PBEsol+DMFT run on trigonal RhPtNiAl3 (space group P3m1) finished: electronic heat capacity coefficient = 7.560 mJ/(mol K²)